Computed values

Task: estimate the DFT-PBEsol result for Cs2BiOF5 (I4mm).
Answer: lowest optical phonon at the zone centre (negative if imaginary) 20.08 cm⁻¹, mean electronic relative permittivity 2.330, long-wavelength refractive index (mean over directions) 1.526 and birefringence (extraordinary less ordinary index) 0.031

Task: estimate the SevenNet-l3i5 (machine-learned potential) result for CaLaPdZn2 (Imm2) (-1.2% biaxial strain in the (100) plane).
Answer: lowest optical phonon at the zone centre (negative if imaginary) 68.26 cm⁻¹

Q: What does DFT-PBEsol give for MgIn2GeO6 (R3)?
A: The lowest optical phonon at the zone centre (negative if imaginary) is 137.4 cm⁻¹, the mean electronic relative permittivity is 4.422, the long-wavelength refractive index (mean over directions) is 2.103 and the birefringence (extraordinary less ordinary index) is -0.059.

Q: What does DFT (LDA) give for B2Cl3I3 (Pm)?
A: The lowest optical phonon at the zone centre (negative if imaginary) is 23.89 cm⁻¹.

Task: estimate the r2SCAN+D4 result for RbZn2BO3Br2 (R32).
Answer: lowest optical phonon at the zone centre (negative if imaginary) 30.64 cm⁻¹, mean electronic relative permittivity 2.556, long-wavelength refractive index (mean over directions) 1.599 and birefringence (extraordinary less ordinary index) 0.035

Q: What does DFT-HSE06 give for MgScPt (Cmcm) (-4.5% biaxial strain in the (001) plane)?
A: The lowest optical phonon at the zone centre (negative if imaginary) is 54.73 cm⁻¹.

Q: What does PET-OMAD-S (machine-learned potential) give for ZrWGe2Si2 (C2/m)?
A: The lowest optical phonon at the zone centre (negative if imaginary) is 143.2 cm⁻¹.

Task: estimate the DFT-r2SCAN result for L12 ScRh3.
Answer: lowest optical phonon at the zone centre (negative if imaginary) 152.3 cm⁻¹

Task: estimate the EAM (force field) result for Zr2MoAu (Fm-3m) (+2% biaxial strain in the (001) plane).
Answer: lowest optical phonon at the zone centre (negative if imaginary) 100.1 cm⁻¹

Q: What does DFT-r2SCAN give for tin disulfide (Fd-3m)?
A: The lowest optical phonon at the zone centre (negative if imaginary) is 63.67 cm⁻¹, the mean electronic relative permittivity is 6.371, the long-wavelength refractive index (mean over directions) is 2.524 and the birefringence (extraordinary less ordinary index) is 0.000.
When SnS2 (CdI2 type, P-3m1) is measured, the refractive index is 2.72 (single crystal, at 2100 nm, in the basal plane, 300 K, reflectivity) and the size of the birefringence is 0.69 (single crystal, at 690 nm). When SnS2 (P-3m1) is measured, the electronic permittivity is 5.7 (along c, infrared reflectivity).

Q: What does DFT-PBEsol give for Ba2Ga2TaNbO10 (P-1) (-1.2% biaxial strain in the (001) plane)?
A: The lowest optical phonon at the zone centre (negative if imaginary) is 53.11 cm⁻¹, the mean electronic relative permittivity is 4.550 and the long-wavelength refractive index (mean over directions) is 2.133.

Q: What does DFT-PBEsol give for Ag3HfF7 (Cm)?
A: The lowest optical phonon at the zone centre (negative if imaginary) is 31.03 cm⁻¹.

Q: What does DFT-PBEsol give for Ca4GeP (P4/mmm)?
A: The lowest optical phonon at the zone centre (negative if imaginary) is 83.46 cm⁻¹, the resistivity from phonons at 300 K (in the basal plane) is 34.29 μΩ cm, the resistivity from phonons at 300 K (along c) is 27.97 μΩ cm, the electron-phonon coupling constant λ is 0.175 and the electrons' mean free path at 300 K is 10.09 nm.

Q: What does DFT-PBEsol give for CrCu4In (F-43m)?
A: The lowest optical phonon at the zone centre (negative if imaginary) is 84.14 cm⁻¹.

Task: estimate the PET-OMat-S (machine-learned potential) result for Ti2RhNi (P4/mmm).
Answer: lowest optical phonon at the zone centre (negative if imaginary) 62.31 cm⁻¹

Task: estimate the PET-OMAD-S (machine-learned potential) result for ThCr2Si2-type BaPd2As2 (at 4.5 GPa).
Answer: lowest optical phonon at the zone centre (negative if imaginary) 23.52 cm⁻¹

Q: What does SevenNet-0 (machine-learned potential) give for Ir3Ag4Cu (P2/m)?
A: The lowest optical phonon at the zone centre (negative if imaginary) is 34.18 cm⁻¹.

Task: estimate the r2SCAN+rVV10 result for tin selenide (P3m1) (-2.4% biaxial strain in the (0001) plane).
Answer: lowest optical phonon at the zone centre (negative if imaginary) 151.2 cm⁻¹

Task: estimate the PET-MAD-S 1.6 (machine-learned potential) result for SrLa2S2F4 (I4/mmm) (-1% biaxial strain in the (001) plane).
Answer: lowest optical phonon at the zone centre (negative if imaginary) 70.11 cm⁻¹

Q: What does optB88-vdW give for PdTe2 (Pnnm)?
A: The lowest optical phonon at the zone centre (negative if imaginary) is 42.08 cm⁻¹.

Task: estimate the r2SCAN+D3(BJ) result for HfSeH2 (R-3m).
Answer: lowest optical phonon at the zone centre (negative if imaginary) 43.54 cm⁻¹

Task: estimate the DFT-PBEsol result for YMn2Ga2C (P4/mmm) (-3% uniaxial strain along [100], other dimensions held).
Answer: lowest optical phonon at the zone centre (negative if imaginary) 142.8 cm⁻¹

Q: What does HSE06+D3 give for gamma-gallium selenide (-2% uniaxial strain along [1-100])?
A: The lowest optical phonon at the zone centre (negative if imaginary) is 57.76 cm⁻¹.

Task: estimate the PET-MAD-S 1.6 (machine-learned potential) result for Ag2Cu2TiTe4 (I-42m) (+1.5% biaxial strain in the (001) plane, other dimensions held).
Answer: lowest optical phonon at the zone centre (negative if imaginary) 45.26 cm⁻¹